We ran r²SCAN on a dilute Cu solute in ReOs3 (P63/mmc) and found that its E_sol(Cu) is 1.17 eV, its solution enthalpy ΔH_sol of Cu at the solid solubility limit is 1.17 eV, its Cu impurity relaxation volume Ω_rel is -1.7 Å^3 and its heat of solution at saturation minus that from the element is 0.00 eV.

When a dilute Cu solute in Ta2NiSi2 (C2/m, #12) is calculated with r²SCAN, the E_sol(Cu) is 0.23 eV, the solution enthalpy ΔH_sol of Cu at the solid solubility limit is 0.41 eV, the Cu impurity relaxation volume Ω_rel is 1.4 Å^3 and the heat of solution at saturation minus that from the element is 0.19 eV.

We ran r²SCAN on a dilute Cu solute in ScNbCN (R3m, #160) and found that its E_sol(Cu) is 2.29 eV, its solution enthalpy ΔH_sol of Cu at the solid solubility limit is 2.29 eV, its Cu impurity relaxation volume Ω_rel is 0.3 Å^3 and its heat of solution at saturation minus that from the element is 0.00 eV.